KCuRhBr6 in C2, no. 5 by r²SCAN+U+rVV10 → width of the fully spin-polarized energy window below the VBM 0.05 eV, spin splitting between the conduction band edges 1.24 eV
erbium manganite (ErMnO3) in P63cm, no. 185 by r²SCAN+U → width of the fully spin-polarized energy window below the VBM 0.48 eV, spin splitting between the conduction band edges 0.61 eV
KTl2UCl8 in P2/m, no. 10 by r²SCAN+rVV10 → width of the fully spin-polarized energy window below the VBM 0.03 eV, spin splitting between the conduction band edges 0.30 eV
Cs3PuBr6 in P21/c, no. 14 by r²SCAN+U → width of the fully spin-polarized energy window below the VBM 1.15 eV, spin splitting between the conduction band edges 1.71 eV
C20H18F4N2NiO6 in P-1, no. 2 by r²SCAN+rVV10 → width of the fully spin-polarized energy window below the VBM 0.25 eV, spin splitting between the conduction band edges 0.02 eV